First-principles data

When hexagonal Ti2InC (P63/mmc, no. 194) is calculated with r²SCAN+rVV10, the cell volume is 119.0 Å³ and the number of atoms in the cell is 8. We ran r²SCAN+rVV10 on orthorhombic BaSn2O3 (Cmcm, no. 63) and found that its cell volume (Z = 4) is 512.9 Å³. We ran PBEsol on monoclinic KRuO3 (P21/c, no. 14) (remark: doubtful: the cell isn't fully relaxed) and found that its cell volume (20 atoms) is 392.7 Å³. When CaPbRu2O6 (I-42m) is calculated with PBE, the cell volume (Z = 2) is 243.4 Å³ and the volume per atom is 12.17 Å³. When trigonal Ta6C2N (P-31m, no. 162) is calculated with r²SCAN+rVV10, the cell volume is 121.5 Å³ and the number of formula units Z is 1. When monoclinic PbGe3Se4 (Pm, no. 6) is calculated with r²SCAN+rVV10, the cell volume is 199.0 Å³ and the number of atoms in the cell is 8. We ran HSE06 on orthorhombic barium zinc oxide (BaZnO2) (Cmcm, no. 63) and found that its cell volume is 248.2 Å³ and its number of formula units Z is 4. We ran r2SCAN on Na2CeF6 (P321) and found that its cell volume is 112.3 Å³ and its number of formula units Z is 1.